Simulation summary

At the DFT (r2SCAN) level, In4CoMgCe (space group P4/mmm, tetragonal) shows a volume of the conventional unit cell (Z = 1) of 160.3 Å³.

At the OFR2 level, Pb3ZnPd4Sr2 (space group P-4m2, tetragonal) shows a unit cell volume of 233.3 Å³ and a number of formula units Z of 1.